Computed values

When RbAgTe in P$\bar{6}$m2 is calculated with DFT-LDA, the unit cell volume (Z = 1) is 94.82 Å³.
We ran r2SCAN meta-GGA on TiNb$_2$O$_6$ in P321 and found that its unit cell volume is 303.2 Å³, its number of atoms in the cell is 27 and its volume per atom is 11.23 Å³.
We ran r2SCAN meta-GGA on lautite (CuAsS) and found that its unit-cell volume (Z = 4) is 231.3 Å³.
We ran DFT (PBEsol) on Sc4As3S in Cmmm and found that its cell volume V is 306.1 Å³ and its number of atoms in the cell is 16.